DFT results

At the r²SCAN+rVV10 level, Ag2SBr2 (C2/m, monoclinic) shows an energy above hull of 63 meV/atom, a cohesive energy of 2.76 eV/atom, a states at Fermi level of 0.28 per eV per atom, an unenhanced Sommerfeld coefficient of 3.30 mJ/(mol K²) and a density of 5.70 g/cm³. At the r²SCAN level, Fe3Ge (Pm-3n, cubic) shows an energy above hull of 6 meV/atom, a cohesive energy of 4.54 eV/atom, a states at Fermi level of 0.33 per eV per atom, an unenhanced Sommerfeld coefficient of 3.08 mJ/(mol K²) and a density of 8.04 g/cm³. According to r²SCAN+rVV10, K4Ag3Br10 (I4/mmm, tetragonal) has an energy above hull of 22 meV/atom, a cohesive energy of 2.75 eV/atom, a states at Fermi level of 0.29 per eV per atom, an unenhanced Sommerfeld coefficient of 11.6 mJ/(mol K²) and a density of 4.06 g/cm³. At the r²SCAN level, Zr2VAuN (P4/mmm, tetragonal) shows an energy above hull of 17 meV/atom, a cohesive energy of 5.89 eV/atom, a states at Fermi level of 0.38 per eV per atom, an unenhanced Sommerfeld coefficient of 4.50 mJ/(mol K²), a density of 9.21 g/cm³ and a formation energy with spin-orbit coupling of -1.060 eV/atom. At the r²SCAN level, BaAg7F12 (Im-3, cubic) shows an energy above hull of 22 meV/atom, a cohesive energy of 3.31 eV/atom, a states at Fermi level of 0.46 per eV per atom, an unenhanced Sommerfeld coefficient of 21.6 mJ/(mol K²) and a density of 6.04 g/cm³. According to r²SCAN+rVV10, SrLa5Se8 (I-4, tetragonal) has an energy above hull of 5 meV/atom, a cohesive energy of 5.55 eV/atom, a states at Fermi level of 0.60 per eV per atom, an unenhanced Sommerfeld coefficient of 20.0 mJ/(mol K²) and a density of 6.26 g/cm³. At the r²SCAN level, PtAu2Sn4 (C2/m, monoclinic) shows an energy above hull of 58 meV/atom, a cohesive energy of 3.86 eV/atom, a states at Fermi level of 0.40 per eV per atom, an unenhanced Sommerfeld coefficient of 6.65 mJ/(mol K²), a density of 10.94 g/cm³ and a formation energy with spin-orbit coupling of -0.205 eV/atom. At the r²SCAN level, Mg3PtIn3 (P63/mmc, hexagonal) shows an energy above hull of 76 meV/atom, a cohesive energy of 2.91 eV/atom, a states at Fermi level of 0.31 per eV per atom, an unenhanced Sommerfeld coefficient of 5.11 mJ/(mol K²), a density of 6.87 g/cm³ and a formation energy with spin-orbit coupling of -0.330 eV/atom. According to r²SCAN, Y5ScSe6 (C2/m, monoclinic) has an energy above hull of 13 meV/atom, a cohesive energy of 5.28 eV/atom, a states at Fermi level of 0.52 per eV per atom, an unenhanced Sommerfeld coefficient of 14.8 mJ/(mol K²) and a density of 5.72 g/cm³. At the r²SCAN+U level, CuNiMnO4 (Imma, orthorhombic) shows an energy above hull of 50 meV/atom, a states at Fermi level of 0.26 per eV per atom, an unenhanced Sommerfeld coefficient of 4.27 mJ/(mol K²) and a density of 5.68 g/cm³. At the r²SCAN+rVV10 level, Y3BiAs (Pnma, orthorhombic) shows an energy above hull of 44 meV/atom, a cohesive energy of 4.89 eV/atom, a states at Fermi level of 0.65 per eV per atom, an unenhanced Sommerfeld coefficient of 7.70 mJ/(mol K²), a density of 6.64 g/cm³ and a formation energy with spin-orbit coupling of -1.149 eV/atom. According to r²SCAN, Fe5GaP (P4/mmm, tetragonal) has an energy above hull of 79 meV/atom, a cohesive energy of 4.35 eV/atom, a states at Fermi level of 0.52 per eV per atom, an unenhanced Sommerfeld coefficient of 8.54 mJ/(mol K²) and a density of 7.27 g/cm³. At the r²SCAN level, Ca5AgGa4 (P4/mmm, tetragonal) shows an energy above hull of 49 meV/atom, a cohesive energy of 2.90 eV/atom, a states at Fermi level of 0.45 per eV per atom, an unenhanced Sommerfeld coefficient of 10.6 mJ/(mol K²) and a density of 3.99 g/cm³. At the r²SCAN level, ordered Sr0.25Ca0.75Pt (P4/mmm, tetragonal) shows an energy above hull of 88 meV/atom, a cohesive energy of 4.72 eV/atom, a states at Fermi level of 0.23 per eV per atom, an unenhanced Sommerfeld coefficient of 1.06 mJ/(mol K²), a density of 9.43 g/cm³ and a formation energy with spin-orbit coupling of -0.801 eV/atom. According to r²SCAN, Sc6Pt2O (P21/c) has an energy above hull of 38 meV/atom, a cohesive energy of 5.66 eV/atom, a states at Fermi level of 0.29 per eV per atom, an unenhanced Sommerfeld coefficient of 6.21 mJ/(mol K²), a density of 6.74 g/cm³ and a formation energy with spin-orbit coupling of -1.392 eV/atom. According to r²SCAN, Pt2NbGe (Pmma, orthorhombic) has an energy above hull of 58 meV/atom, a cohesive energy of 5.99 eV/atom, a states at Fermi level of 0.56 per eV per atom, an unenhanced Sommerfeld coefficient of 5.28 mJ/(mol K²), a density of 13.9 g/cm³ and a formation energy with spin-orbit coupling of -0.546 eV/atom. At the r²SCAN level, MgAg6Ga2 (C2/m) shows an energy above hull of 23 meV/atom, a cohesive energy of 2.77 eV/atom, a states at Fermi level of 0.27 per eV per atom, an unenhanced Sommerfeld coefficient of 5.67 mJ/(mol K²) and a density of 8.77 g/cm³. According to r²SCAN, Sr2IrIn8 (P4/mmm, tetragonal) has an energy above hull of 57 meV/atom, a cohesive energy of 3.11 eV/atom, a states at Fermi level of 0.40 per eV per atom, an unenhanced Sommerfeld coefficient of 10.3 mJ/(mol K²), a density of 7.56 g/cm³ and a formation energy with spin-orbit coupling of -0.397 eV/atom. According to r²SCAN, Ho4NiGa12 (Im-3m, cubic) has an energy above hull of 4 meV/atom, a states at Fermi level of 0.17 per eV per atom, an unenhanced Sommerfeld coefficient of 6.8 mJ/(mol K²) and a density of 8.48 g/cm³. At the r²SCAN level, IrPt2Au (R-3m) shows an energy above hull of 84 meV/atom, a cohesive energy of 5.39 eV/atom, a states at Fermi level of 0.97 per eV per atom, an unenhanced Sommerfeld coefficient of 9.16 mJ/(mol K²), a density of 20.84 g/cm³ and a formation energy with spin-orbit coupling of 0.075 eV/atom. According to r²SCAN, LaIrPdAs2 (P4/nmm, tetragonal) has an energy above hull of 0.0 meV/atom, a cohesive energy of 5.20 eV/atom, a states at Fermi level of 0.38 per eV per atom, an unenhanced Sommerfeld coefficient of 4.50 mJ/(mol K²), a density of 10.13 g/cm³ and a formation energy with spin-orbit coupling of -1.014 eV/atom. According to r²SCAN, Sr2Pd3AuSi4 (P-4m2) has an energy above hull of 14 meV/atom, a cohesive energy of 4.50 eV/atom, a states at Fermi level of 0.50 per eV per atom, an unenhanced Sommerfeld coefficient of 11.8 mJ/(mol K²), a density of 7.10 g/cm³ and a formation energy with spin-orbit coupling of -0.706 eV/atom. At the r²SCAN level, Cr2Ni6Pt (C2/m, monoclinic) shows an energy above hull of 79 meV/atom, a cohesive energy of 4.54 eV/atom, a states at Fermi level of 1.13 per eV per atom, an unenhanced Sommerfeld coefficient of 23.85 mJ/(mol K²), a density of 10.42 g/cm³ and a formation energy with spin-orbit coupling of -0.028 eV/atom. At the r²SCAN level, YbZn3O4 (Cmmm) shows an energy above hull of 220 meV/atom, a cohesive energy of 4.11 eV/atom, a states at Fermi level of 0.50 per eV per atom, an unenhanced Sommerfeld coefficient of 9.44 mJ/(mol K²), a density of 8.18 g/cm³ and a formation energy with spin-orbit coupling of -1.890 eV/atom.